DFT results

Task: estimate the DFT (r2SCAN) result for NiRh₅Ga₆ (C2/m).
Answer: unscreened intraband plasma energy 4.74 eV, lowest bare plasma energy over all polarisations 4.13 eV, lowest-energy plasmon 19.14 eV, solar absorptivity of the opaque material 44 %, fraction of daylight transmitted by a 10-nm-thick film 31 % and width of the energy range where the principal components of Re ε differ in sign 0.00 eV

Q: What does DFT (r2SCAN) give for Mg₂Ni₃Cu (R3̄m)?
A: The unscreened intraband plasma energy is 4.82 eV, the lowest bare plasma energy over all polarisations is 4.64 eV, the lowest-energy plasmon is 11.05 eV, the plasmonic figure of merit −ε′/ε″ at 633 nm is 0.58, the solar absorptivity of the opaque material is 34 % and the fraction of daylight transmitted by a 10-nm-thick film is 30 %.

Q: What does DFT (r2SCAN) give for Ba₂AgIn₃Ge₄ (P4̄m2)?
A: The unscreened intraband plasma energy is 4.13 eV, the lowest bare plasma energy over all polarisations is 1.45 eV, the lowest-energy plasmon is 11.38 eV, the solar absorptivity of the opaque material is 43 %, the fraction of daylight transmitted by a 10-nm-thick film is 21 % and the width of the energy range where the principal components of Re ε differ in sign is 0.31 eV.

Task: estimate the DFT (r2SCAN) result for RhPtSb (F-43m).
Answer: unscreened intraband plasma energy 5.22 eV, lowest-energy plasmon 17.88 eV, plasmonic figure of merit −ε′/ε″ at 633 nm 0.43, solar absorptivity of the opaque material 43 %, fraction of daylight transmitted by a 10-nm-thick film 39 % and average interband ε₂ between 800 and 2500 nm 28

Task: estimate the DFT (r2SCAN) result for MnNi₃ (Cmmm).
Answer: unscreened intraband plasma energy 6.37 eV, lowest bare plasma energy over all polarisations 6.23 eV, lowest-energy plasmon 7.38 eV, plasmonic figure of merit −ε′/ε″ at 633 nm 0.27, solar absorptivity of the opaque material 35 % and fraction of daylight transmitted by a 10-nm-thick film 24 %

Task: estimate the DFT (r2SCAN) result for Pd₆AuBi (P4/mmm).
Answer: unscreened intraband plasma energy 4.18 eV, lowest bare plasma energy over all polarisations 3.90 eV, plasmonic figure of merit −ε′/ε″ at 633 nm 0.38, solar absorptivity of the opaque material 35 %, fraction of daylight transmitted by a 10-nm-thick film 21 % and width of the energy range where the principal components of Re ε differ in sign 0.00 eV

Task: estimate the DFT (r2SCAN) result for LaScIr (P4/nmm).
Answer: unscreened intraband plasma energy 4.28 eV, lowest bare plasma energy over all polarisations 3.81 eV, lowest-energy plasmon 12.22 eV, solar absorptivity of the opaque material 47 %, fraction of daylight transmitted by a 10-nm-thick film 35 % and width of the energy range where the principal components of Re ε differ in sign 0.00 eV

Q: What does DFT (r2SCAN) give for Sr₃Zn₂Si₃ (Cmcm)?
A: The unscreened intraband plasma energy is 2.19 eV, the lowest bare plasma energy over all polarisations is 1.43 eV, the lowest-energy plasmon is 12.15 eV, the solar absorptivity of the opaque material is 56 %, the fraction of daylight transmitted by a 10-nm-thick film is 30 % and the width of the energy range where the principal components of Re ε differ in sign is 0.10 eV.

Q: What does DFT (r2SCAN) give for Ba₂Pd₄Al₃ (Cmce)?
A: The unscreened intraband plasma energy is 3.09 eV, the lowest bare plasma energy over all polarisations is 2.61 eV, the lowest-energy plasmon is 11.95 eV, the plasmonic figure of merit −ε′/ε″ at 633 nm is 0.27, the solar absorptivity of the opaque material is 42 % and the fraction of daylight transmitted by a 10-nm-thick film is 36 %.

Task: estimate the DFT (r2SCAN) result for V₄MoRu (P4/mmm).
Answer: unscreened intraband plasma energy 5.71 eV, lowest bare plasma energy over all polarisations 4.77 eV, lowest-energy plasmon 10.87 eV, solar absorptivity of the opaque material 35 %, fraction of daylight transmitted by a 10-nm-thick film 12 % and width of the energy range where the principal components of Re ε differ in sign 0.00 eV

Q: What does DFT (r2SCAN) give for LaCo2P2 (P4/nmm)?
A: The unscreened intraband plasma energy is 3.79 eV, the lowest bare plasma energy over all polarisations is 2.08 eV, the lowest-energy plasmon is 16.25 eV, the solar absorptivity of the opaque material is 50 %, the fraction of daylight transmitted by a 10-nm-thick film is 32 % and the width of the energy range where the principal components of Re ε differ in sign is 0.00 eV.

Task: estimate the DFT (r2SCAN) result for TiCuZn (P6̄m2).
Answer: unscreened intraband plasma energy 4.40 eV, lowest bare plasma energy over all polarisations 2.55 eV, lowest-energy plasmon 15.26 eV, plasmonic figure of merit −ε′/ε″ at 633 nm 0.53, solar absorptivity of the opaque material 37 % and fraction of daylight transmitted by a 10-nm-thick film 24 %

Q: What does DFT (r2SCAN) give for La₂HfIr₄Si₃ (P4̄m2)?
A: The unscreened intraband plasma energy is 3.19 eV, the lowest bare plasma energy over all polarisations is 2.42 eV, the lowest-energy plasmon is 16.09 eV, the solar absorptivity of the opaque material is 52 %, the fraction of daylight transmitted by a 10-nm-thick film is 31 % and the width of the energy range where the principal components of Re ε differ in sign is 0.00 eV.

Q: What does DFT (r2SCAN) give for MgHf₂In (P4/mmm)?
A: The unscreened intraband plasma energy is 4.60 eV, the lowest bare plasma energy over all polarisations is 3.61 eV, the lowest-energy plasmon is 14.16 eV, the plasmonic figure of merit −ε′/ε″ at 633 nm is 0.03, the solar absorptivity of the opaque material is 43 % and the fraction of daylight transmitted by a 10-nm-thick film is 29 %.

Q: What does DFT (r2SCAN) give for delta-Ti₃Hg?
A: The unscreened intraband plasma energy is 3.17 eV, the lowest-energy plasmon is 13.74 eV, the plasmonic figure of merit −ε′/ε″ at 633 nm is 0.22, the solar absorptivity of the opaque material is 45 %, the fraction of daylight transmitted by a 10-nm-thick film is 29 % and the average interband ε₂ between 800 and 2500 nm is 32.

Q: What does DFT (r2SCAN) give for Ti₂PdSi₂ (P4/mbm)?
A: The unscreened intraband plasma energy is 2.23 eV, the lowest bare plasma energy over all polarisations is 1.97 eV, the lowest-energy plasmon is 18.91 eV, the solar absorptivity of the opaque material is 47 %, the fraction of daylight transmitted by a 10-nm-thick film is 26 % and the width of the energy range where the principal components of Re ε differ in sign is 0.00 eV.

Q: What does r2SCAN+rVV10 give for Y₆Bi₂As₃Te (C2/m)?
A: The unscreened intraband plasma energy is 3.04 eV, the lowest bare plasma energy over all polarisations is 2.82 eV, the lowest-energy plasmon is 0.77 eV, the threshold photon energy ħω_ib for interband absorption is 0.75 eV, the spectral width of the transmission window above the plasmon is 0.00 eV and the solar absorptivity of the opaque material is 64 %.

Q: What does DFT (r2SCAN) give for AuGa (Cmcm)?
A: The unscreened intraband plasma energy is 6.82 eV, the lowest bare plasma energy over all polarisations is 5.99 eV, the lowest-energy plasmon is 11.69 eV, the plasmonic figure of merit −ε′/ε″ at 633 nm is 0.26, the solar absorptivity of the opaque material is 33 % and the fraction of daylight transmitted by a 10-nm-thick film is 21 %.

Q: What does DFT (r2SCAN) give for MgHf₂Ga₂ (P4/mbm)?
A: The unscreened intraband plasma energy is 2.41 eV, the lowest-energy plasmon is 14.93 eV, the plasmonic figure of merit −ε′/ε″ at 633 nm is 0.02, the solar absorptivity of the opaque material is 44 %, the fraction of daylight transmitted by a 10-nm-thick film is 23 % and the width of the energy range where the principal components of Re ε differ in sign is 0.00 eV.

Task: estimate the DFT (r2SCAN) result for TaMnP (P6̄2m).
Answer: unscreened intraband plasma energy 2.56 eV, lowest bare plasma energy over all polarisations 2.26 eV, lowest-energy plasmon 22.40 eV, solar absorptivity of the opaque material 42 %, fraction of daylight transmitted by a 10-nm-thick film 19 % and width of the energy range where the principal components of Re ε differ in sign 0.00 eV

Q: What does DFT (r2SCAN) give for Ca₃Ag₈ (C2/m)?
A: The unscreened intraband plasma energy is 5.12 eV, the lowest bare plasma energy over all polarisations is 4.04 eV, the lowest-energy plasmon is 3.70 eV, the spectral width of the transmission window above the plasmon is 0.00 eV, the plasmonic figure of merit −ε′/ε″ at 633 nm is 1.3 and the solar absorptivity of the opaque material is 24 %.

Q: What does DFT (r2SCAN) give for Ag₃Au₁₂In (P6̄m2)?
A: The unscreened intraband plasma energy is 6.81 eV, the plasmonic figure of merit −ε′/ε″ at 633 nm is 2.8, the solar absorptivity of the opaque material is 20 %, the fraction of daylight transmitted by a 10-nm-thick film is 49 %, the width of the energy range where the principal components of Re ε differ in sign is 0.00 eV and the average interband ε₂ between 800 and 2500 nm is 30.

Task: estimate the DFT (r2SCAN) result for Fe2Ni3Rh (Cmmm).
Answer: unscreened intraband plasma energy 5.47 eV, lowest bare plasma energy over all polarisations 5.11 eV, plasmonic figure of merit −ε′/ε″ at 633 nm 0.16, solar absorptivity of the opaque material 34 %, fraction of daylight transmitted by a 10-nm-thick film 13 % and width of the energy range where the principal components of Re ε differ in sign 0.00 eV

Q: What does DFT (r2SCAN) give for Zr₆FeSi₂ (P6̄2m)?
A: The unscreened intraband plasma energy is 2.86 eV, the lowest bare plasma energy over all polarisations is 2.31 eV, the lowest-energy plasmon is 17.02 eV, the plasmonic figure of merit −ε′/ε″ at 633 nm is 0.04, the solar absorptivity of the opaque material is 42 % and the fraction of daylight transmitted by a 10-nm-thick film is 24 %.

Task: estimate the DFT (r2SCAN) result for Ag₃Te₂Se (Immm).
Answer: unscreened intraband plasma energy 6.19 eV, lowest bare plasma energy over all polarisations 5.76 eV, lowest-energy plasmon 2.59 eV, spectral width of the transmission window above the plasmon 0.53 eV, plasmonic figure of merit −ε′/ε″ at 633 nm 6.6 and solar absorptivity of the opaque material 22 %

Q: What does DFT (r2SCAN) give for BaNi₂Sb₂ (I4/mmm)?
A: The unscreened intraband plasma energy is 4.07 eV, the lowest bare plasma energy over all polarisations is 3.87 eV, the lowest-energy plasmon is 12.18 eV, the plasmonic figure of merit −ε′/ε″ at 633 nm is 0.15, the solar absorptivity of the opaque material is 48 % and the fraction of daylight transmitted by a 10-nm-thick film is 47 %.

Q: What does DFT (r2SCAN) give for NiSi₂P₃ (Imm2)?
A: The unscreened intraband plasma energy is 2.63 eV, the lowest bare plasma energy over all polarisations is 1.89 eV, the lowest-energy plasmon is 19.69 eV, the solar absorptivity of the opaque material is 59 %, the fraction of daylight transmitted by a 10-nm-thick film is 32 % and the width of the energy range where the principal components of Re ε differ in sign is 0.11 eV.

Task: estimate the DFT (r2SCAN) result for Ti₄PdCu (P4/mmm).
Answer: unscreened intraband plasma energy 3.18 eV, lowest bare plasma energy over all polarisations 2.68 eV, lowest-energy plasmon 11.88 eV, plasmonic figure of merit −ε′/ε″ at 633 nm 0.11, solar absorptivity of the opaque material 40 % and fraction of daylight transmitted by a 10-nm-thick film 16 %

Q: What does DFT (r2SCAN) give for Pt₇InSi₂ (I4/mmm)?
A: The unscreened intraband plasma energy is 4.50 eV, the lowest bare plasma energy over all polarisations is 4.32 eV, the lowest-energy plasmon is 17.78 eV, the plasmonic figure of merit −ε′/ε″ at 633 nm is 0.16, the solar absorptivity of the opaque material is 39 % and the fraction of daylight transmitted by a 10-nm-thick film is 20 %.

Task: estimate the r2SCAN+rVV10 result for Ba₂In₂SnBi₄ (C2/m).
Answer: unscreened intraband plasma energy 3.55 eV, lowest bare plasma energy over all polarisations 1.98 eV, lowest-energy plasmon 10.79 eV, solar absorptivity of the opaque material 45 %, fraction of daylight transmitted by a 10-nm-thick film 19 % and width of the energy range where the principal components of Re ε differ in sign 0.09 eV

Task: estimate the DFT (r2SCAN) result for Sr2Cu3AlGe4 (P-4m2).
Answer: unscreened intraband plasma energy 4.51 eV, lowest bare plasma energy over all polarisations 2.44 eV, lowest-energy plasmon 13.97 eV, solar absorptivity of the opaque material 46 %, fraction of daylight transmitted by a 10-nm-thick film 34 % and width of the energy range where the principal components of Re ε differ in sign 0.05 eV

Q: What does r2SCAN+rVV10 give for Cs₂HgCl (Cmcm)?
A: The unscreened intraband plasma energy is 2.22 eV, the lowest bare plasma energy over all polarisations is 0.48 eV, the lowest-energy plasmon is 2.04 eV, the spectral width of the transmission window above the plasmon is 0.00 eV, the solar absorptivity of the opaque material is 72 % and the fraction of daylight transmitted by a 10-nm-thick film is 83 %.